{"formula": "monoclinic BaTe6", "sg": "P21/m, No. 11", "xc": "r²SCAN+rVV10", "formation energy [eV per atom]": -0.51}
{"formula": "hexagonal InTi5", "sg": "P-6m2, No. 187", "case": "at 10 GPa", "xc": "LAK", "density of states within about 0.2 eV of the Fermi level [states/eV per atom]": 0.773}
{"formula": "cubic ZnBe3Te4", "sg": "P-43m, No. 215", "xc": "r2SCAN meta-GGA", "electron density of states mass [m_e]": 0.33, "effective density of conduction states at 300 K [per cm³]": 4.8e+18, "distance to the next conduction band [eV]": 0.12, "hole mass [m_e]": 0.47, "hole density of states mass [m_e]": 1.6, "effective density of valence states at 300 K [per cm³]": 4.8e+19}
{"formula": "Sr3Rh2O7", "sg": "Ccce", "xc": "r2SCAN meta-GGA", "field gradient Vzz (Rh) [×10²¹ V/m²]": 9.03, "field gradient's asymmetry (Rh)": 0.01}
{"formula": "rhombohedral Ca3ScAlSb4", "sg": "R3c, No. 161", "xc": "r2SCAN meta-GGA", "density [g/cm³]": 4.26, "energy above competing phases [meV/atom]": 58, "cohesive energy [eV/atom]": 3.66}
{"formula": "monoclinic Ba2TiOF6", "sg": "Cc, No. 9", "xc": "r2SCAN meta-GGA", "mean Bader basin volume (Ba) [Å³]": 23.1, "mean Bader basin volume (Ti) [Å³]": 6.7, "mean Bader basin volume (O) [Å³]": 13.7, "mean Bader basin volume (F) [Å³]": 14.5}
{"formula": "Nb5MoSb2", "sg": "P-4m2", "xc": "r2SCAN meta-GGA", "electrons per atom (filled shells, Sb 5p)": 3.3, "band centre from the Fermi level (filled shells, Sb 5p) [eV]": -4.57}
{"formula": "LaIrCd", "sg": "Cmcm", "xc": "r2SCAN meta-GGA", "states at the Fermi level per eV per atom of its element (La 5d)": 0.40, "states at the Fermi level per eV per atom of its element (La 4f)": 0.069, "states at the Fermi level per eV per atom of its element (Ir 5d)": 0.42, "states at the Fermi level per eV per atom of its element (Cd 4d)": 0.005}
{"formula": "LaRuSbO6", "sg": "P312", "case": "(11-20) surface, 7.9 Å film", "xc": "r2SCAN meta-GGA", "largest spin moment on one atom [μB]": 1.274}
{"formula": "tetragonal TiNi3Al2", "sg": "P4/mmm, No. 123", "xc": "r2SCAN meta-GGA", "plasma frequency [eV]": 5.31, "rms Fermi velocity [×10⁵ m/s]": 4.63, "resistivity times mean free path [×10⁻¹⁶ Ω m²]": 8.55, "lowest plasma frequency [eV]": 4.33, "highest plasma frequency [eV]": 5.73, "resistivity times mean free path along best axis [×10⁻¹⁶ Ω m²]": 7.06}
{"formula": "cubic Pr3AlN", "sg": "Pm-3m, No. 221", "xc": "r²SCAN+rVV10", "volume [Å³ per atom]": 25.4}
{"formula": "NASICON NaSn2(PO4)3", "sg": "R-3c, No. 167", "xc": "r2SCAN meta-GGA", "bulk over shear modulus": 1.98, "longitudinal sound speed [km/s]": 7.21, "transverse sound speed [km/s]": 3.96, "mean sound speed [km/s]": 4.42, "Debye temperature [K]": 554, "minimum lattice thermal conductivity [W/(m K)]": 1.5}
{"formula": "melt-quenched amorphous Zr2Al2O7", "case": "Pt_Al, mean over sites", "xc": "HSE06 hybrid DFT", "remark": "this method missed its lab check; a learned potential made the glass", "vertical level above valence band (charge -3 to -2) [eV]": 1.96, "vertical level below conduction band (charge -3 to -2) [eV]": 3.26}
{"formula": "SrAlO(BO3)", "sg": "Pccn", "case": "electrons", "xc": "HSE06+SOC", "Seebeck coefficient at 900 K (doping 1e+18 per cm³) [μV/K]": -550, "Seebeck coefficient at 900 K (doping 1e+19 per cm³) [μV/K]": -353, "Seebeck coefficient at 900 K (doping 1e+20 per cm³) [μV/K]": -168}
{"formula": "Cd4Hg2MgZnTe8", "sg": "P1", "xc": "PET-OMat-S+D3(BJ) (machine-learned potential)", "shear modulus (Hill average) [GPa]": 12.77, "Young's modulus (Hill average) [GPa]": 34.62, "highest zone-centre vibration of the computed cell [cm⁻¹]": 258.3, "energy of mixing from Cd2HgZnTe4 and Cd2HgMgTe4 in the Cm structure [meV/atom]": 0.414, "Poisson's ratio (Hill average)": 0.355, "longitudinal speed of sound in a polycrystal [km/s]": 3.070}
{"formula": "rhombohedral TlSeO4", "sg": "R-3, No. 148", "xc": "HSE06 hybrid DFT", "calculated least direct gap [eV]": 3.96, "calculated band gap with spin-orbit coupling [eV]": 3.14, "calculated least direct gap with spin-orbit coupling [eV]": 3.97}
{"formula": "cubic In4P3Bi", "sg": "P-43m, No. 215", "xc": "GGA-PBEsol", "lowest optical phonon at the zone centre (negative if imaginary) [cm⁻¹]": 42.37}
{"formula": "trigonal tellurium", "sg": "P3121, No. 152", "case": "+0.5% uniaxial strain along [0001]", "xc": "PBEsol+D3", "remark": "doubtful: it relaxed to a cell whose proportions differ from the given one's by over 8%", "lowest optical phonon at the zone centre (negative if imaginary) [cm⁻¹]": 81.85}
{"formula": "cubic thallium bismuth selenide", "sg": "Fd-3m, No. 227", "xc": "r²SCAN+rVV10", "shear modulus [GPa]": 24, "Young's modulus [GPa]": 61}
{"formula": "Hf2Ga3/Si (110) metal-semiconductor junction", "xc": "r²SCAN with HSE06 band edges", "remark": "this method failed its lab check", "electron barrier [eV]": 0.43, "hole barrier [eV]": 0.69}
{"formula": "orthorhombic ZnGaON", "sg": "Pca21, No. 29", "case": "holes", "xc": "r²SCAN+SOC", "highest power factor over relaxation time (300 K) [×10¹⁰ W/(m K² s)]": 11, "highest power factor over relaxation time (600 K) [×10¹⁰ W/(m K² s)]": 27, "highest power factor over relaxation time (900 K) [×10¹⁰ W/(m K² s)]": 44}
{"formula": "tetragonal CaLa2Mg5", "sg": "I4/mmm, No. 139", "xc": "r2SCAN meta-GGA", "resistivity times mean free path along worst axis [×10⁻¹⁶ Ω m²]": 28.7, "spin polarisation of current [%]": -4}
{"formula": "cubic PdMgSn", "sg": "F-43m, No. 216", "xc": "DFT-LDA", "volume [Å³ per atom]": 20.3}
{"formula": "hexagonal HfCrP", "sg": "P-62m, No. 189", "xc": "r2SCAN meta-GGA", "magnetisation [T]": 0.56, "spin polarisation at Fermi level [%]": 28}